First-principles data

Cd1 Cl6 Cs2 Hg1 (Fm-3m) | r2SCAN (remark: doubtful: it includes the strain energy of another functional's geometry) | ΔH_mix relative to CsCdCl3 (Pm-3m) and CsHgCl3 (Pm-3m): 2.443 meV/atom